Computed values

Crystal & Space group & Functional & Result \\
\hline
Rh$_{4}$Ni$_{4}$Zn$_{5}$C$_{4}$ & Cmmm, no. 65 & DFT-PBE & unit cell volume 387.3 Å³; number of formula units Z 2 \\
zirconium chloride (ZrCl$_{4}$) & P2/c, no. 13 & vdW-DF-cx & unit cell volume (10 atoms) 271.9 Å³ \\
Mg$_{2}$Pt$_{9}$Cu & P4/mmm, no. 123 & DFT-r2SCAN & unit cell volume 179.0 Å³; number of formula units Z 1; volume per atom 14.92 Å³ \\
LiTiV2O6 & Cm & SevenNet-l3i5 (machine-learned potential) & unit cell volume (Z = 2) 222.7 Å³ \\
ZrAg4As3 & R-3m & r²SCAN+rVV10 & unit cell volume (hexagonal axes) 477.4 Å³; number of atoms in the cell 24; volume per atom 19.89 Å³ \\
PbCu$_{2}$O$_{3}$ & P2/m, no. 10 & DFT-r2SCAN & unit cell volume 81.96 Å³; number of atoms in the cell 6; volume per atom 13.66 Å³ \\
C$_{16}$H$_{48}$Ge$_{4}$Tl$_{2}$P$_{2}$ & P$\bar{1}$, no. 2 & HSE06+D3 & unit cell volume (Z = 1) 752.7 Å³; volume per atom 10.45 Å³ \\
strontium pyrosulfate (SrS$_{2}$O$_{7}$) & C2/c, no. 15 & DFT-PBE & unit cell volume 695.6 Å³; number of atoms in the cell 40; volume per atom 17.39 Å³ \\
LaAlPAs & Pmm2, no. 25 & DFT-PBEsol & unit cell volume (12 atoms) 335.5 Å³ \\
BiIr2O7 & C2/c & r²SCAN+rVV10 & unit cell volume (40 atoms) 480.8 Å³; volume per atom 12.02 Å³ \\
BaCo2Sb2O8 & R-3 & r²SCAN+U & unit cell volume (hexagonal axes, Z = 3) 560.0 Å³ \\
Mg$_{5}$RhCu & C2/m, no. 12 & PET-OMAD-S (machine-learned potential) & unit cell volume (Z = 2) 262.1 Å³; volume per atom 18.72 Å³ \\
Li$_{5}$Ni & P$\bar{6}$2m, no. 189 & HISS+SOC & unit cell volume 95.18 Å³; number of formula units Z 1 \\
Y$_{2}$Pt$_{3}$Be$_{2}$ & Pbam, no. 55 & DFT-r2SCAN & unit cell volume 232.7 Å³; number of formula units Z 2 \\
CaO$_{3}$ & P$\bar{4}$2$_{1}$m, no. 113 & r²SCAN+rVV10 & unit cell volume 84.64 Å³; number of atoms in the cell 8 \\
CrTcI$_{7}$ & P4$_{2}$/m, no. 84 & r²SCAN+rVV10 & unit cell volume 713.3 Å³; number of formula units Z 2; volume per atom 39.63 Å³ \\